Zn₂MgSi₂O₇ (P4̄2₁m, tetragonal); DFT (PBEsol); unit-cell volume: 285.7 Å³; number of atoms in the cell: 24
Ga₄P₃Sb (I4̄2m, tetragonal); DFT-LDA; volume of the unit cell: 347.9 Å³; number of formula units Z: 2; volume per atom: 21.74 Å³
ScCoSi₂ (Immm, orthorhombic); r2SCAN meta-GGA; volume of the conventional unit cell (32 atoms): 465.3 Å³
In₃AlAsP₃ (Pmm2, orthorhombic); PET-OMAD-S (machine-learned potential); volume of the unit cell: 197.6 Å³; number of formula units Z: 1